First-principles data

With optB88-vdW, we obtain for TiS2 (C2/m, no. 12) a cell volume (18 atoms) of 344.7 Å³ and a volume per atom of 19.15 Å³.
Calculations on MgSiTe3 (Fdd2) with r²SCAN+rVV10 yield a cell volume (Z = 16) of 2589 Å³ and a volume per atom of 32.36 Å³.
Calculations on Au2AgAsTe4 (I-42m, no. 121) with SG4 yield a cell volume (16 atoms) of 480.2 Å³.
With RPBE, we obtain for L21 GaMnNi2 a cell volume of 201.9 Å³ and a number of formula units Z of 4.
Calculations on HgReF6 (R-3) with r2SCAN yield a cell volume (hexagonal axes, 24 atoms) of 355.2 Å³.
Calculations on AlGa2InP4 (Aem2, no. 39) with PET-OMat-S (machine-learned potential) yield a cell volume (32 atoms) of 707.9 Å³.
Calculations on InSc2N (P63/mmc, no. 194) with PBEsol yield a cell volume (Z = 2) of 133.8 Å³.
Calculations on Al3Be3C3N (R-3m, no. 166) with r2SCAN yield a cell volume (hexagonal axes) of 552.0 Å³ and a number of atoms in the cell of 60.
Calculations on TiSiC2 (P3m1, no. 156) with PBEsol yield a cell volume (4 atoms) of 46.00 Å³ and a volume per atom of 11.50 Å³.
Calculations on SnAlNb5Hf (Pmm2, no. 25) with r2SCAN yield a cell volume of 148.0 Å³, a number of atoms in the cell of 8 and a volume per atom of 18.50 Å³.
With PBE, we obtain for SnSiO4 (I-4, no. 82) a cell volume of 222.2 Å³ and a number of formula units Z of 2.
Calculations on CuLaBaO4 (I4mm, no. 107) with MACE-MPA-0 (machine-learned potential) yield a cell volume (14 atoms) of 205.2 Å³ and a volume per atom of 14.66 Å³.
Calculations on ScAu2Al (Fm-3m) with r2SCAN yield a cell volume (Z = 4) of 281.0 Å³.
With rev-vdW-DF2, we obtain for GaNdSrO4 (Cmcm, no. 63) a cell volume (Z = 4) of 367.6 Å³ and a volume per atom of 13.13 Å³.
Calculations on ZrS2 (P-3m1, no. 164) with PBE+D3(BJ) yield a cell volume (Z = 1) of 65.44 Å³ and a volume per atom of 21.81 Å³.
Calculations on TiSiO4 (Pmmm, no. 47) with r2SCAN yield a cell volume (Z = 2) of 110.2 Å³.
With r²SCAN+U, we obtain for SrLa2Co3O9 (P-1) a cell volume (Z = 1) of 168.9 Å³.
Calculations on HfZnF6 (P-31c, no. 163) with OFR2 yield a cell volume of 212.2 Å³ and a number of formula units Z of 2.
With r2SCAN, we obtain for AuCaAs (P63/mmc, no. 194) a cell volume (6 atoms) of 134.2 Å³ and a volume per atom of 22.37 Å³.
Calculations on In4Pt2La5 (Pbam, no. 55) with r2SCAN yield a cell volume (Z = 2) of 614.7 Å³.
With PBE, we obtain for Mn6ZnSi4 (R-3m) a cell volume (hexagonal axes) of 410.5 Å³ and a number of formula units Z of 3.
With HISS, we obtain for Ga3InSb4 (Cm, no. 8) a cell volume of 476.3 Å³ and a number of formula units Z of 2.
Calculations on MgYRh2Ge2 (P-3m1) with PBEsol yield a cell volume (6 atoms) of 102.3 Å³ and a volume per atom of 17.05 Å³.
Calculations on TaAlO4 (C2/c, no. 15) with PBEsol yield a cell volume of 226.6 Å³ and a number of atoms in the cell of 24.